DFT results

r²SCAN+rVV10 predicts that Pb4GeS5 (I4, No. 79) has a cell volume of 505.0 Å³, a number of formula units Z of 2 and a volume per atom of 25.25 Å³.
LDA predicts that FeC2N2Te2 (C2/m) has a volume of the conventional unit cell (Z = 2) of 246.3 Å³.
GGA-PBEsol gives SnMg4GeO8 (P3m1, No. 156) a cell volume V (14 atoms) of 162.0 Å³ and a volume per atom of 11.57 Å³.
LDA predicts that Li3Os4Si3 (C2/m, No. 12) has a unit cell volume (Z = 2) of 237.2 Å³.